In0.0625Al0.25Ga0.6875As/GaAs0.8125P0.1875 on GaAs(001) by HSE06+SOC → barrier height for electrons going from In0.0625Al0.25Ga0.6875As to GaAs0.8125P0.1875 -0.0374 eV, barrier height for holes going from In0.0625Al0.25Ga0.6875As to GaAs0.8125P0.1875 -0.0508 eV, calculated band gap E_g of In0.0625Al0.25Ga0.6875As 1.55 eV, calculated band gap E_g of GaAs0.8125P0.1875 1.46 eV
Ga7Te10 in R32 by HSE → calculated direct gap E_g^dir 1.62 eV
ZnSr4Ba in P4/mmm by r²SCAN → ΔE_f -0.1 eV atom⁻¹
ZrBa2OSe3 in Immm by r²SCAN+SOC → spin splitting of the valence band 0.00 meV, valence-band linear Rashba/Dresselhaus spin-splitting coefficient 0.00 eV Å, spin-splitting energy ΔE (CB) 0.00 meV, spin-splitting strength α in the conduction band 0.00 eV Å
SrInBi in Pnma by r²SCAN+rVV10 → mean Bader atomic volume of strontium 22.2 Å^3, mean Bader atomic volume of indium 31.5 Å^3, mean Bader atomic volume of bismuth 50.2 Å^3
Ga2Mg4N in I41/amd by r²SCAN (remark: metallic, and in good metals electrons carry most of the heat) → B/G ratio 1.19, longitudinal wave velocity 6.52 km/s, transverse acoustic velocity 4.10 km/s, mean sound speed 4.52 km/s, Θ_D 532 K, minimum lattice thermal conductivity κ_min 1.3 W/m·K
amorphous W80Cu15P5 by r²SCAN (remark: a learned potential made the glass; not converged) → absolute Seebeck coefficient at 300 K 0.1 uV/K
MoRu2Nb3 in Amm2 by PET-OMat-S (machine-learned potential) → bulk modulus K 210 GPa
AgNiC2O6 in C2/c by r²SCAN+U → effective mass of holes at 6° to the c-axis 2.0 m_0, hole effective mass at 6° from the normal to the bc plane 7.5 m_0, m_h* along b 9.7 m_0
NbV2Mo2 in R-3m by r²SCAN → magnitude of C_Q(V) 0.844 MHz, highest-frequency V NQR line 0.181 MHz, V_zz(Mo) -2.92 ×10²¹ V/m², Mo quadrupolar asymmetry parameter η_Q 0.00, magnitude of C_Q(Mo) 1.55 MHz, highest-frequency Mo NQR line 0.466 MHz
SnMg4Se6 in Cc, Se vacancy (V_Se), 4a site at (0.12, 0.27, 0.29) by HSE (remark: further charges may be stable) → charge-state transition level (0/2+) referenced to the VBM 0.72 eV, charge-state transition level (0/2+) under the CBM 1.96 eV
MoNb2Mg2O8 in C2/c by HSE → calculated energy band gap 1.4 eV
ZnBaP2O7 in P-1 by r²SCAN0 → ΔE_f -2.7 eV atom⁻¹
CsBeBr3 in Cmc21 by GGA-PBEsol → ΔE_f -1.5 eV atom⁻¹
2H-WS2 in P63/mmc, +2.25% shear strain between [0001] and [1-100] by r²SCAN+D3(BJ) → lowest optical phonon frequency at Γ (imaginary shown as negative) 24.42 1/cm
Ca2Au3Zn in Cm by r²SCAN → calculated energy band gap 0.0 eV